{"formula": "cubic intermetallic MgNi2Sn", "sg": "No. 225", "xc": "r2SCAN", "cell volume V (Z = 4) [Å³]": 227.8}
{"formula": "cubic zirconium niobium fluoride (ZrNbF6)", "sg": "No. 225", "xc": "r2SCAN", "cell volume V [Å³]": 574.4, "number of formula units Z": 4}
{"formula": "MnMo2N3", "sg": "P63/mmc", "xc": "r2SCAN", "cell volume V (Z = 2) [Å³]": 120.5, "volume per atom [Å³]": 10.04}
{"formula": "delafossite AgInO2", "xc": "r2SCAN", "cell volume V (hexagonal axes, 12 atoms) [Å³]": 177.0}
{"formula": "cubic barium lead titanium oxide (BaPbTi2O6)", "sg": "No. 225", "xc": "PBEsol", "cell volume V (40 atoms) [Å³]": 494.3}
{"formula": "Au2AgIn", "sg": "Pmm2", "xc": "PBEsol", "cell volume V (Z = 1) [Å³]": 71.75, "volume per atom [Å³]": 17.94}
{"formula": "orthorhombic Ag2 Ba1 S4 Si1", "sg": "No. 23", "xc": "r²SCAN+rVV10", "cell volume V [Å³]": 362.6, "number of formula units Z": 2}
{"formula": "hexagonal mercury sulfide (HgS)", "sg": "No. 186", "xc": "PBEsol+D3(BJ)", "cell volume V (8 atoms) [Å³]": 197.8}
{"formula": "tetragonal sodium aluminum selenide (NaAlSe2)", "sg": "No. 140", "xc": "optPBE-vdW", "cell volume V [Å³]": 377.3, "number of formula units Z": 4, "volume per atom [Å³]": 23.58}
{"formula": "KLiNb2O6", "sg": "R3", "xc": "optB88-vdW", "cell volume V (hexagonal axes) [Å³]": 445.5, "number of formula units Z": 3}
{"formula": "CoAl", "sg": "P-6m2", "xc": "PBE", "cell volume V (Z = 1) [Å³]": 24.59, "volume per atom [Å³]": 12.30}
{"formula": "orthorhombic hafnium ruthenium germanide (Hf3Ru4Ge4)", "sg": "No. 71", "xc": "PBEsol", "cell volume V [Å³]": 352.2, "number of atoms in the cell": 22}
{"formula": "Ba3Cr4P4", "sg": "I4/mmm", "xc": "r²SCAN+rVV10", "cell volume V (Z = 2) [Å³]": 535.3}
{"formula": "AgAlS2", "sg": "P3m1", "xc": "PET-OMAD-S (machine-learned potential)", "cell volume V (Z = 1) [Å³]": 71.49, "volume per atom [Å³]": 17.87}
{"formula": "AgZnH3", "sg": "Pm-3m", "xc": "PET-OMat-S (machine-learned potential)", "cell volume V (5 atoms) [Å³]": 48.62}
{"formula": "Hg2SSe", "sg": "P3m1", "xc": "LDA", "cell volume V [Å³]": 211.8, "number of formula units Z": 2, "volume per atom [Å³]": 26.48}